Simulation summary

DFT-r2SCAN predicts that NaLiNb2Se4 (P-3m1) (at 600 K) has a median group velocity of heat-carrying phonons along the direction of highest thermal conductivity of 2.1 km/s and a median relaxation time of heat-carrying phonons along the highest-κ direction of 5.5 ps.
DFT-r2SCAN predicts that Al2SrS4 (Cccm, No. 66) (at 300 K) has a κ-weighted median phonon group velocity for transport along the least conductive direction of 2.1 km/s and a median lifetime of the phonons responsible for heat conduction along the hardest heat-flow direction of 9.5 ps.